Simulation summary

| Compound | Symmetry | System | Method | Harmonic heat capacity at 298 K by r2SCAN [J/(mol K)] | measured |
|---|---|---|---|---|---|
| monoclinic Zn3Al24O40 | Cm | - | r2SCAN, harmonic, at constant volume | 1099 | - |
| monoclinic Sc6CN2 | C2/m | - | r2SCAN, harmonic, at constant volume | 184.5 | - |
| Ca3SiO5 | P63mc | - | r2SCAN, harmonic, at constant volume | 167.4 | Ca3SiO5 (phase not stated): heat capacity 171.9 J/(mol K) (single crystal, 298 K) |
| Sr2YTaO6 | P21/c | - | r2SCAN, harmonic, at constant volume | 204 | - |
| tetragonal V5MoGe2 | P-4m2 | - | r2SCAN, harmonic, at constant volume | 182.4 | - |
| rhombohedral HgZnSeS | R3m | element: Hg | r2SCAN, harmonic, at constant volume | 94.0 | - |
| tetragonal Ag3SbO4 | P41 | element: Ag | r2SCAN, harmonic, at constant volume | 166.4 | - |
| orthorhombic Cs2Te3 | Cmc21 | - | r2SCAN, harmonic, at constant volume | 123.0 | - |
| YAM (yttrium aluminum monoclinic) (Y4Al2O9) | - | - | r2SCAN, harmonic, at constant volume | 280 | - |
| monoclinic NaTl2BiF6 | C2/c | element: F | r2SCAN, harmonic, at constant volume | 232 | - |
| tetragonal PrMnB4 | I4/mmm | - | r2SCAN, harmonic, at constant volume | 99.6 | - |
| hexagonal Y3GeN2 | P63/mmc | - | r2SCAN+rVV10, harmonic, at constant volume | 130.2 | - |
| cubic TaMn | Pm-3m | - | r2SCAN, harmonic, at constant volume | 45.6 | - |
| orthorhombic MgAl2SiN4 | Pmn21 | - | r2SCAN, harmonic, at constant volume | 119.2 | - |
| orthorhombic La3Ni | Pnma | - | r2SCAN, harmonic, at constant volume | 98.4 | - |
| hexagonal silver aluminum oxide (AgAlO2) | P63/mmc | - | r2SCAN, harmonic, at constant volume | 72.8 | - |